First-principles data

Within PBE, In4AsSb3 [R3m, no. 160] is found to have a conventional cell volume (hexagonal axes) of 842.1 Å³ and a number of atoms in the cell of 24.
Within PBEsol, Ag2Ge13O24 [P21/c, no. 14] is found to have a unit-cell volume (Z = 2) of 818.2 Å³ and a volume per atom of 10.49 Å³.
Within r2SCAN+rVV10, Ba2CuP2 [C2/m] is found to have a volume of the conventional unit cell (10 atoms) of 295.4 Å³ and a volume per atom of 29.54 Å³.
Within MACE-MPA-0 (machine-learned potential), Zr2SeS [Imma, no. 74] is found to have a unit cell volume (16 atoms) of 325.3 Å³.
Al6PAs5 [P3m1, no. 156] was studied in GFN1-xTB (tight binding), where its volume of the conventional unit cell equals 259.1 Å³ and its number of atoms in the cell equals 12.
Ba2In2O5 (barium indium oxide) [Ima2, no. 46] was studied in PBEsol, where its conventional cell volume (36 atoms) equals 604.0 Å³.
Mg3HfTi2N6 [C2/m] was studied in LAK, where its unit cell volume (Z = 2) equals 248.9 Å³ and its volume per atom equals 10.37 Å³.
intermetallic CoCu3Al4 [P4/mmm, no. 123] was studied in r2SCAN, where its unit cell volume equals 100.2 Å³ and its number of formula units Z equals 1.